Simulation summary

compound, symmetry, functional, conventional cell volume (75 atoms) [Å³], volume per atom [Å³]
hexagonal barium molybdenum sulfide (BaMoS3), "P-6, hexagonal", r2SCAN meta-GGA, 2075, 27.67